Computed values

Q: What does r2SCAN give for the N2SeU2(0001) surface (P-3m1, #164) (terminated by a half-occupied layer of Se, with U beneath)?
A: The surface energy is 1.05 J/m^2.

Task: estimate the r2SCAN result for NbO2 (I4_1/a, #88) (temperature: 300 K).
Answer: phonon frequency below which 50% of the heat is carried 80 cm^-1 and phonon frequency below which 90% of the heat is carried 206 cm^-1